DFT results

Compound	Symmetry	Functional	Unit cell volume [Å³]	Number of formula units Z
MgCdTe2	P-4m2	HSE06	275.9	2